Simulation summary

Formula, Space group, System, Theory, "Magnetic ions' share of the states at the poorer edge of the gap by DMFT, taken as 0 if there is no gap or a wide band sets it [%]"
triclinic copper metasilicate (CuSiO3), #2, "double counting: following, bands: r2scan, kelvin: 600", r2SCAN+DMFT at 600 K, 60
tetragonal trinickel phosphide (Ni3P), #82, -, PBEsol+DMFT at 600 K with a fixed double counting, 0.00
trigonal HfNb5Se12Ti2, #150, "double counting: fixed, bands: r2scan, kelvin: 600", r2SCAN+DMFT at 600 K with a fixed double counting, 0.00
orthorhombic Fe2NiSn3, #65, "double counting: fixed, bands: pbesol, kelvin: 600", PBEsol+DMFT at 600 K with a fixed double counting, 0.00
trigonal CMgN2Ti2, #164, "double counting: fixed, bands: r2scan, kelvin: 600", r2SCAN+DMFT at 600 K with a fixed double counting, 0.00
hexagonal CrN15Nb14, #189, "double counting: following, bands: pbesol, kelvin: 600", PBEsol+DMFT at 600 K, 0.00
cubic C8CrTi7, #225, "double counting: fixed, bands: r2scan, kelvin: 600", r2SCAN+DMFT at 600 K with a fixed double counting, 0.00
Hf3Cr2GaN, Fd-3m, "double counting: fixed, bands: r2scan, kelvin: 600", r2SCAN+DMFT at 600 K with a fixed double counting, 0.00